Within r2SCAN, NaSr2YSe4 (Cmmm) is found to have a unit cell volume (Z = 2) of 458.6 Å³. Within PBEsol, Sc4Ag2TlAl (R-3m) is found to have a unit-cell volume (hexagonal axes, Z = 3) of 483.9 Å³. Within r²SCAN+rVV10, TcCCl7 (C2/m) is found to have a volume of the conventional unit cell of 847.4 Å³ and a number of formula units Z of 4. RbSnP (R3m) was studied in PBEsol, where its cell volume V (hexagonal axes, 9 atoms) equals 276.5 Å³. Cu2InS3 (Cm) was studied in r2SCAN, where its volume of the conventional unit cell (12 atoms) equals 237.8 Å³. BaSnO2 (P4mm) was studied in LDA, where its unit cell volume (Z = 1) equals 69.02 Å³. Within r2SCAN, MgSiB (R3m) is found to have a cell volume (hexagonal axes, 9 atoms) of 126.0 Å³. ordered Ge0.4Sn0.6 (R-3m) was studied in r2SCAN, where its conventional cell volume (hexagonal axes, 30 atoms) equals 903.1 Å³ and its volume per atom equals 30.10 Å³. Within PBEsol, Ga4AlAs5 (R3m) is found to have a volume of the conventional unit cell (hexagonal axes, 30 atoms) of 681.0 Å³. La2TiScO6 (P4/mmm) was studied in LDA, where its cell volume V (Z = 1) equals 122.0 Å³. Within BLYP, Mg4PtCu (I422) is found to have a volume of the unit cell of 231.2 Å³ and a number of formula units Z of 2. Sr4Au5Ge2 (P2/m) was studied in r2SCAN, where its conventional cell volume (11 atoms) equals 283.9 Å³ and its volume per atom equals 25.81 Å³.